Calculations on rhombohedral Zr₂Pt₂GeSi (#160) with PET-OMat-S (machine-learned potential) yield a volume of the unit cell (hexagonal axes) of 351.4 Å³ and a number of atoms in the cell of 18. With r²SCAN, we obtain for orthorhombic PbSi₂O₅ (#62) a unit cell volume of 504.3 Å³ and a number of formula units Z of 4. With PBE, we obtain for cubic Er₂CuGa₆ (#225) a cell volume V of 672.1 Å³ and a number of formula units Z of 4. Calculations on orthorhombic SnPbGe₂ (#31) with r²SCAN yield a volume of the unit cell of 241.6 Å³ and a number of formula units Z of 2. With PET-MAD-S 1.6 (machine-learned potential), we obtain for monoclinic K₃RbF₂Cl₂ (#6) a cell volume of 223.1 Å³ and a number of atoms in the cell of 8. With r²SCAN+D3(BJ)-ATM, we obtain for tetragonal ScHfTaO₆ (#102) a unit cell volume of 216.4 Å³ and a number of formula units Z of 2. Calculations on monoclinic In₃AsS₃ (#8) with AM05 yield a cell volume (14 atoms) of 400.0 Å³ and a volume per atom of 28.57 Å³. Calculations on monoclinic CaWO₃ (#14) with PBEsol yield a volume of the conventional unit cell (20 atoms) of 249.6 Å³.